Q: What does PBEsol give for FeAl2 [Fddd]?
A: The conventional cell volume is 301.3 Å³ and the number of atoms in the cell is 24.

Task: estimate the HSE06 result for ScAu6Zn [P4/mmm, tetragonal].
Answer: unit cell volume (8 atoms) 140.1 Å³

Task: estimate the r2SCAN+rVV10 result for Y2BiO2 [I4/mmm, tetragonal].
Answer: volume of the unit cell 199.6 Å³ and number of formula units Z 2

Q: What does r2SCAN+U give for CuPtO2 [I4122]?
A: The unit-cell volume (Z = 4) is 189.4 Å³.

Q: What does SevenNet-l3i5 (machine-learned potential) give for Ce2ScLuO6 [P3m1, trigonal]?
A: The unit cell volume (Z = 1) is 140.0 Å³.

Task: estimate the r2SCAN result for Nb2SiN [Amm2, orthorhombic].
Answer: conventional cell volume 338.4 Å³, number of formula units Z 6 and volume per atom 14.10 Å³

Task: estimate the PET-OMat-S+D3(BJ) (machine-learned potential) result for wurtzite indium monoantimonide.
Answer: cell volume V (Z = 2) 140.5 Å³

Task: estimate the r2SCAN result for wurtzite-derived Mg2PN3.
Answer: cell volume 258.7 Å³, number of atoms in the cell 24 and volume per atom 10.78 Å³

Q: What does r2SCAN give for Ba3NbSb2NTe [Pnma]?
A: The unit-cell volume (Z = 4) is 1196 Å³.

Q: What does MACE-MPA-0 (machine-learned potential) give for Rb6BiAs [P4/mmm, tetragonal]?
A: The cell volume (8 atoms) is 339.5 Å³.

Q: What does HSE06 give for MgYAu2 [Amm2, orthorhombic]?
A: The unit cell volume (Z = 2) is 175.7 Å³.

Task: estimate the PBEsol result for Rb5K3S4 [Pm].
Answer: volume of the unit cell 390.3 Å³ and number of atoms in the cell 12